DFT results

[r2SCAN+rVV10] Ag2AsSe3 (No. 44): heat of formation = -0.08 eV per atom
[r2SCAN] ZrCo4Rh (No. 216): reflectance dip wavelength = 510 nm, reflectance at the local minimum of the reflection spectrum = 54 %
[r2SCAN] Ni5GeSb (P4/mmm): density of states at the Fermi level = 0.48 per eV per atom
[r2SCAN+U] NiCoFeF6 (P42nm), at 300 K: median free path of the heat carriers = 20 nm, median phonon group velocity (heat-carrying modes) = 2.9 km s⁻¹, median τ of heat-carrying phonons = 6.0 ps
[r2SCAN] Cs2NbF7 (C2/c): electron effective mass for density of states calculations = 19 m_e, CB effective density of states at 300 K = 2e+21 cm^-3, energy difference between the first and second conduction bands = 0.00 eV, valence-band hole effective mass = 28 m_e, hole density-of-states effective mass = 18 m_e, effective density of states at the valence band edge at 300 K = 1.9e+21 cm^-3
[HSE06] RbSrAlF6 (Imma): theoretical direct gap E_g^dir = 8.92 eV, theoretical band gap with SOC = 8.91 eV
[r2SCAN] Mg9In2Al (No. 123): reflectance dip wavelength = 570 nm, reflectance at the local minimum of the reflection spectrum = 82 %
[r2SCAN] La2Co2Ni15 (No. 166): magnetic moment at the La site = -0.13 Bohr magnetons, magnetic moment at the Co site = 1.99 Bohr magnetons
[r2SCAN shifted to the HSE06 gap] ε-vanadium oxyphosphate (No. 9): refractive index n for 589 nm light polarised at 25° to the c axis = 2.10, n(589 nm) at 52° from the a axis = 2.16, refractive index n_b at 589 nm = 2.17
[the Boltzmann equation for a metal (on r2SCAN's electron-phonon coupling, with PBEsol's spin-orbit correction)] Sc2HfN3 (P-3m1): electron MFP at 300 K (r²SCAN, incl. SOC correction if any) = 11.4 nm, phonon-limited electrical resistivity at 300 K (r2SCAN, including any spin-orbit correction) = 13.78 uOhm cm, line resistivity at 8 nm linewidth and 300 K (square cross-section, r2SCAN with any spin-orbit coupling correction) = 29.2 uOhm cm, Drude momentum relaxation time of electrons at 300 K in r2SCAN, with any spin-orbit coupling correction included = 12.4 fs, resistivity along the most resistive direction divided by that along the least resistive (r²SCAN, any spin-orbit correction included) = 1.38, phonon-limited resistivity at 300 K along the most conductive direction (r2SCAN, with any spin-orbit correction) = 12.52 uOhm cm
[r2SCAN+rVV10] Y6InSi2Te3 (No. 12): plasma frequency = 2.00 eV, root-mean-square Fermi velocity = 3.65 ×10⁵ m/s, λ × ρ_0 = 47.3 ×10⁻¹⁶ Ω m², minimum unscreened plasma frequency = 1.49 eV, maximum plasma energy ħω_p = 2.39 eV, electrical resistivity times electron mean free path (ρ·λ) for transport along the best axis = 33.3 ×10⁻¹⁶ Ω m²
[PET-OMAD-S (machine-learned potential)] Cu3In4 (No. 65): volume per atom = 18.3 Å3/atom
[r2SCAN] Sr3Ga3Ge2TaO14 (P321), +3% biaxial strain in the (0001) plane: electron band mass = 0.42 m_e
[r2SCAN] HfTa2N (P4/nmm): unscreened Drude plasma energy = 4.76 eV, smallest principal value of unscreened ħω_p = 3.82 eV, lowest plasmon excitation energy = 20.83 eV, plasmonic quality factor −ε_1/ε_2 at 633 nm = 0.58, solar absorptance α_s (opaque) = 37 %, light transmittance τ_v of a 10 nm layer = 32 %
[PBEsol] Cd4SSe2Te (No. 99): volume per atom = 23.1 Å3/atom
[r2SCAN+rVV10 with HSE06 band edges] CuHgSeBr (Pmma), Li on Hg's site, site 2f at 0.25 0.5 0.72, in equilibrium with the phases into which the crystal would decompose (remark: further charges may be stable): formation energy at the VBM for charge state -1 = 1.70 eV